F8H2KTc in P-1, triclinic was studied in r²SCAN+rVV10, where its separation of the two highest valence bands in the VBM spin channel equals 0.03 eV and its magnitude of the VBM offset between spin channels equals 2.55 eV.

Ge2Rh8Sn in Immm, orthorhombic was studied in DFT (r2SCAN), where its Rh 4d partial density of states at the Fermi level per eV per Rh atom equals 1.03, its Sn 5s partial density of states at the Fermi level per eV per Sn atom equals 0.047, its Sn 5p partial density of states at the Fermi level per eV per Sn atom equals 0.13, its Ge 4s partial density of states at the Fermi level per eV per Ge atom equals 0.032 and its Ge 4p partial density of states at the Fermi level per eV per Ge atom equals 0.23.